First-principles data

Within r2SCAN+rVV10, C₁₄H₂₄Si₂ [C2/m] is found to have an electrons per atom (filled shells, Si 3p) of 1.9, an electrons per atom (filled shells, C 2p) of 3.4, a band centre from the valence band top (filled shells, C 2p) of -3.28 eV, an electrons per atom (filled shells, H 1s) of 0.7 and a band centre from the valence band top (filled shells, H 1s) of -4.93 eV.
CsLiHfF₆ [P3̄1c] was studied in DFT (r2SCAN), where its mean electron mass equals 0.61 m_e.